Computed values

At the r2SCAN+rVV10 level, SrLaPd [Cmcm, no. 63] shows a conventional cell volume (Z = 4) of 413.8 Å³.